Computed values

With r2SCAN, we obtain for MgRh3In2 (P-3m1, no. 164) an energy above hull (E_hull) of 0.0 meV atom⁻¹, an atomization energy per atom of 4.41 eV/atom, a N(E_F) of 0.24 per eV per atom, a bare linear specific-heat coefficient γ_b of 3.36 mJ/(mol K²) and a calculated density of 9.81 g cm⁻³. With r2SCAN, we obtain for GdPS4 (gadolinium orthothiophosphate) (I41/acd, no. 142) a vibrational entropy at 50 K of 19.2 J/(mol K), a vibrational entropy at 100 K of 57.6 J/(mol K), a vibrational entropy at 200 K of 123.0 J/(mol K), a vibrational entropy at 298 K of 171.6 J/(mol K), a vibrational entropy at 600 K of 267.6 J/(mol K) and a vibrational entropy at 1000 K of 342.0 J/(mol K). Calculations on Zr2Mo3Ir (R-3m, no. 166) with PBEsol+DMFT yield a γ_el of 11.760 mJ/(mol K²). Calculations on Sb-Se-Ge glass (33 at.% Se and 14 at.% Ge, balance Sb) with r2SCAN+rVV10 (remark: a learned potential made the glass) yield a S_vib(300 K) of 5.36 k_B per atom and a ZPE of 21.9 meV atom⁻¹. With PBEsol+DMFT, we obtain for ScFeSi (I4/mmm, no. 139) a γ_el of 5.787 mJ/(mol K²). With r2SCAN, we obtain for TiNb2AuN (P4/mmm) an energy above hull (E_hull) of 105 meV atom⁻¹, an atomization energy per atom of 5.93 eV/atom, a N(E_F) of 0.50 per eV per atom, a bare linear specific-heat coefficient γ_b of 5.85 mJ/(mol K²), a calculated density of 9.94 g cm⁻³ and a spin-orbit-corrected formation energy per atom of -0.796 eV/atom. Calculations on TiMo3Sn2 (P3m1, no. 156) with PET-MAD, harmonic, at constant volume, on a structure that the potential relaxed and DFT didn't yield a lattice specific heat C_v at 298 K (harmonic phonons, ML potential) of 141.0 J/(mol K). Calculations on Ba6GaGe2 (Immm, no. 71) with r2SCAN yield an energy above hull (E_hull) of 86 meV atom⁻¹, an atomization energy per atom of 2.99 eV/atom, a N(E_F) of 0.72 per eV per atom, a bare linear specific-heat coefficient γ_b of 15.30 mJ/(mol K²) and a calculated density of 4.55 g cm⁻³. Calculations on RuSn6Bi2 (P-62m, no. 189) with r2SCAN+rVV10 yield an energy above hull (E_hull) of 119 meV atom⁻¹, an atomization energy per atom of 3.58 eV/atom, a N(E_F) of 0.48 per eV per atom, a bare linear specific-heat coefficient γ_b of 10.26 mJ/(mol K²), a calculated density of 8.63 g cm⁻³ and a spin-orbit-corrected formation energy per atom of 0.054 eV/atom. Calculations on Ti6RuTe2 (P-62m, no. 189) with r2SCAN yield an energy above hull (E_hull) of 110 meV atom⁻¹, an atomization energy per atom of 4.80 eV/atom, a N(E_F) of 0.85 per eV per atom, a bare linear specific-heat coefficient γ_b of 18.09 mJ/(mol K²), a calculated density of 6.66 g cm⁻³ and a spin-orbit-corrected formation energy per atom of -0.471 eV/atom. Calculations on CaRh6Bi4 (P-6m2, no. 187) with r2SCAN yield an energy above hull (E_hull) of 79 meV atom⁻¹, an atomization energy per atom of 4.21 eV/atom, a N(E_F) of 0.50 per eV per atom, a bare linear specific-heat coefficient γ_b of 12.9 mJ/(mol K²), a calculated density of 11.47 g cm⁻³ and a spin-orbit-corrected formation energy per atom of -0.164 eV/atom. Calculations on the (0 0 1) face of VP4 (vanadium tetraphosphide) (C2/m, no. 12) (9.8 Å thick film) with PBEsol+DMFT yield a γ_el of 6.125 mJ/(mol K²). Calculations on c-trizirconium tetranitride (Zr3N4) with r2SCAN yield a vibrational entropy at 50 K of 5.6 J/(mol K), a vibrational entropy at 100 K of 25.2 J/(mol K), a vibrational entropy at 200 K of 75.6 J/(mol K), a vibrational entropy at 298 K of 122.5 J/(mol K), a vibrational entropy at 600 K of 226.8 J/(mol K) and a vibrational entropy at 1000 K of 311.5 J/(mol K). With r2SCAN, we obtain for Ag2Au7Al2 (Imm2, no. 44) an energy above hull (E_hull) of 37 meV atom⁻¹, an atomization energy per atom of 3.53 eV/atom, a N(E_F) of 0.26 per eV per atom, a bare linear specific-heat coefficient γ_b of 6.8 mJ/(mol K²), a calculated density of 14.36 g cm⁻³ and a spin-orbit-corrected formation energy per atom of -0.181 eV/atom. Calculations on Co6RhPt (P-6m2) with r2SCAN yield an energy above hull (E_hull) of 17 meV atom⁻¹, an atomization energy per atom of 4.98 eV/atom, a N(E_F) of 0.81 per eV per atom, a bare linear specific-heat coefficient γ_b of 15.28 mJ/(mol K²), a calculated density of 11.44 g cm⁻³ and a spin-orbit-corrected formation energy per atom of -0.048 eV/atom. With PBEsol+DMFT at 600 K with a fixed double counting, we obtain for Gd3Ni7B2 (P63/mmc, no. 194) a magnetic-ion contribution to the states at the poorer edge of the DMFT gap (0 if there is no gap or a wide band sets it) of 0.00 % and an electronic heat capacity coefficient by DMFT of 15.1 mJ/(mol K²). Calculations on V8Mn2Fe (C2/m, no. 12) with PBEsol+DMFT at 600 K with a fixed double counting yield a magnetic-ion contribution to the states at the poorer edge of the DMFT gap (0 if there is no gap or a wide band sets it) of 0.00 % and an electronic heat capacity coefficient by DMFT of 21.0 mJ/(mol K²). Calculations on SrIr2Zn3 (Cmcm, no. 63) with r2SCAN yield an energy above hull (E_hull) of 8 meV atom⁻¹, an atomization energy per atom of 3.78 eV/atom, a N(E_F) of 0.51 per eV per atom, a bare linear specific-heat coefficient γ_b of 7.14 mJ/(mol K²), a calculated density of 9.96 g cm⁻³ and a spin-orbit-corrected formation energy per atom of -0.373 eV/atom. With r2SCAN, we obtain for Gd3AsSe2 (Immm, no. 71) an energy above hull (E_hull) of 0.0 meV atom⁻¹, an atomization energy per atom of 5.32 eV/atom, a N(E_F) of 0.45 per eV per atom, a bare linear specific-heat coefficient γ_b of 6.36 mJ/(mol K²) and a calculated density of 7.81 g cm⁻³. Calculations on Y(BH4)3 (Fm-3c) with r2SCAN yield a vibrational entropy at 50 K of 8 J/(mol K), a vibrational entropy at 100 K of 34 J/(mol K), a vibrational entropy at 200 K of 90 J/(mol K), a vibrational entropy at 298 K of 141 J/(mol K), a vibrational entropy at 600 K of 275 J/(mol K) and a vibrational entropy at 1000 K of 414 J/(mol K). With r2SCAN, we obtain for La4NiCu3 (Pm) an energy above hull (E_hull) of 8 meV atom⁻¹, an atomization energy per atom of 4.19 eV/atom, a N(E_F) of 0.96 per eV per atom, a bare linear specific-heat coefficient γ_b of 18.16 mJ/(mol K²) and a calculated density of 6.92 g cm⁻³. With PBEsol+DMFT, we obtain for TiW2(0 0 1) surface (I4/mmm, no. 139) (9.5 Å thick film) a γ_el of 14.601 mJ/(mol K²). With r2SCAN, we obtain for Ca2Ni3CuGe4 (P-4m2, no. 115) an energy above hull (E_hull) of 29 meV atom⁻¹, an atomization energy per atom of 4.25 eV/atom, a N(E_F) of 0.47 per eV per atom, a bare linear specific-heat coefficient γ_b of 11.0 mJ/(mol K²) and a calculated density of 6.20 g cm⁻³. Calculations on ZrOTe (P4/nmm, no. 129) with r2SCAN+rVV10 yield a heat capacity at constant volume (50 K) of 18.3 J/(mol K), a heat capacity at constant volume (100 K) of 37.5 J/(mol K), a heat capacity at constant volume (200 K) of 56.4 J/(mol K), a heat capacity at constant volume (298 K) of 64.8 J/(mol K), a heat capacity at constant volume (600 K) of 72.0 J/(mol K) and a heat capacity at constant volume (1000 K) of 73.8 J/(mol K). With r2SCAN, we obtain for Ga(SO4)F (P-1) a vibrational entropy at 50 K of 6.3 J/(mol K), a vibrational entropy at 100 K of 26.6 J/(mol K), a vibrational entropy at 200 K of 73.5 J/(mol K), a vibrational entropy at 298 K of 114.1 J/(mol K), a vibrational entropy at 600 K of 207.9 J/(mol K) and a vibrational entropy at 1000 K of 288.4 J/(mol K). Calculations on ZrSn3O8 (Pmmm) with r2SCAN, harmonic yield a ratio of upper to lower edge energy of the lowest-energy phonon gap with the r2SCAN meta-GGA (taken as 1 if gapless) of 1, a r2SCAN-calculated energy of zero-point motion of 69.8 meV atom⁻¹ and a vib. entropy (298 K, r2SCAN) of 215 J/(mol K). Calculations on gersdorffite-P213 (nickel sulfarsenide) (NiAsS) with r2SCAN yield an energy above hull (E_hull) of 0.0 meV atom⁻¹, an atomization energy per atom of 3.87 eV/atom, a N(E_F) of 0.50 per eV per atom, a bare linear specific-heat coefficient γ_b of 3.57 mJ/(mol K²) and a calculated density of 6.02 g cm⁻³. Measurements on it find a density of 5.9 g/cm³ (gersdorffite, average for mineral). Calculations on BiCuTe2 (P3m1, no. 156) with r2SCAN+rVV10, harmonic, at constant volume yield a constant-volume heat capacity at 298 K (r2SCAN, harmonic approximation) of 97.6 J/(mol K). Calculations on BaInReO6 (P-6c2, no. 188) (temperature: 300) with PET-OMAD, anharmonic (SCPH), at 300 K, on a structure that the potential relaxed and DFT didn't yield a volume at 300 K from SCPH with a machine-learned potential of 15.93 A^3/atom and a SCPH vibrational entropy S_vib at 300 K (MLIP) of 217.8 J/(mol K). With r2SCAN, we obtain for TaPd6Ag3 (P21/m, no. 11) an energy above hull (E_hull) of 40 meV atom⁻¹, an atomization energy per atom of 4.35 eV/atom, a N(E_F) of 0.39 per eV per atom, a bare linear specific-heat coefficient γ_b of 9.2 mJ/(mol K²), a calculated density of 11.95 g cm⁻³ and a spin-orbit-corrected formation energy per atom of -0.232 eV/atom. Calculations on BVO4 (I41/amd, no. 141) with PBEsol yield a minimum optical phonon frequency ω_min at the Γ point (imaginary modes negative) of 136.8 1/cm, a directionally averaged linear coefficient of thermal expansion (CTE) at 300 K of 3.963 ×10⁻⁶ K⁻¹, an in-plane (⊥ c) coefficient of linear thermal expansion at 300 K of 4.282 ×10⁻⁶ K⁻¹, an α_c at 300 K of 3.325 ×10⁻⁶ K⁻¹, a Grüneisen constant γ at 300 K of 1.026 and an isobaric heat capacity at 300 K of 89.34 J/(mol K). With r2SCAN, we obtain for Ba3CaAl8 (R3m, no. 160) an energy above hull (E_hull) of 71 meV atom⁻¹, an atomization energy per atom of 3.32 eV/atom, a N(E_F) of 0.50 per eV per atom, a bare linear specific-heat coefficient γ_b of 14.0 mJ/(mol K²) and a calculated density of 3.76 g cm⁻³.